[a learned potential, quasi-harmonic to first order, at constant pressure, on a structure that the potential relaxed and DFT didn't] PtW3 (space group P21/m, monoclinic): molar heat capacity Cp at 300 K using a machine-learning force field = 96.0 J/(mol K)
[a learned potential, quasi-harmonic to first order, at constant pressure, on a structure that the potential relaxed and DFT didn't] Tm2Cd5Zn2 (space group C2/m): molar heat capacity Cp at 300 K using a machine-learning force field = 227.7 J/(mol K)
[PET-OMat, quasi-harmonic to first order, at constant pressure, on a structure that the potential relaxed and DFT didn't] MgY3O (space group Pm-3m, cubic): molar heat capacity Cp at 300 K using a machine-learning force field = 118.0 J/(mol K)
[a learned potential, quasi-harmonic to first order, at constant pressure, on a structure that the potential relaxed and DFT didn't] CsKMg2F6 (space group Fm-3m): molar heat capacity Cp at 300 K using a machine-learning force field = 225 J/(mol K)
[a learned potential, quasi-harmonic to first order, at constant pressure, on a structure that the potential relaxed and DFT didn't] Mo3Tl2As3 (space group P-6m2): molar heat capacity Cp at 300 K using a machine-learning force field = 194.4 J/(mol K)
[PET-OMAD, quasi-harmonic to first order, at constant pressure (on a structure that the potential relaxed and DFT didn't)] ordered Hf0.5Ti0.5O2 (space group P2/c, monoclinic): molar heat capacity Cp at 300 K using a machine-learning force field = 57.0 J/(mol K)
[a learned potential, quasi-harmonic to first order, at constant pressure, on a structure that the potential relaxed and DFT didn't] Zn7MoLi2 (space group Cmmm, orthorhombic): molar heat capacity Cp at 300 K using a machine-learning force field = 237 J/(mol K)
[a learned potential, quasi-harmonic to first order, at constant pressure, on a structure that the potential relaxed and DFT didn't] NiMgN (space group P-6m2, hexagonal): molar heat capacity Cp at 300 K using a machine-learning force field = 58.5 J/(mol K)
[a learned potential, quasi-harmonic to first order, at constant pressure, on a structure that the potential relaxed and DFT didn't] Pd6Ba5Ge6 (space group Im-3m, cubic): molar heat capacity Cp at 300 K using a machine-learning force field = 420 J/(mol K)
[a learned potential, quasi-harmonic to first order, at constant pressure, on a structure that the potential relaxed and DFT didn't] Nb3Co2B6 (space group C2/m): molar heat capacity Cp at 300 K using a machine-learning force field = 192 J/(mol K)
[a learned potential, quasi-harmonic to first order, at constant pressure, on a structure that the potential relaxed and DFT didn't] ordered Zr0.5Ti0.5Ge (space group Cmcm, orthorhombic): molar heat capacity Cp at 300 K using a machine-learning force field = 46.8 J/(mol K)
[PET-OMat, quasi-harmonic to first order, at constant pressure (on a structure that the potential relaxed and DFT didn't)] Mo2MnO7 (space group R-3, rhombohedral): molar heat capacity Cp at 300 K using a machine-learning force field = 196 J/(mol K)
[PET-OMat, quasi-harmonic to first order, at constant pressure (on a structure that the potential relaxed and DFT didn't)] Nd2Si2O7 (space group C2/m, monoclinic): molar heat capacity Cp at 300 K using a machine-learning force field = 197 J/(mol K)
[PET-OMAD, quasi-harmonic to first order, at constant pressure (on a structure that the potential relaxed and DFT didn't)] CsSbTeO6 (space group Imma, orthorhombic): molar heat capacity Cp at 300 K using a machine-learning force field = 176.4 J/(mol K)
[a learned potential, quasi-harmonic to first order, at constant pressure, on a structure that the potential relaxed and DFT didn't] Al5Ni3Mo4B4 (space group Pmmm, orthorhombic): molar heat capacity Cp at 300 K using a machine-learning force field = 326 J/(mol K)
[a learned potential, quasi-harmonic to first order, at constant pressure, on a structure that the potential relaxed and DFT didn't] InMo3Te3 (space group P63/m): molar heat capacity Cp at 300 K using a machine-learning force field = 170.8 J/(mol K)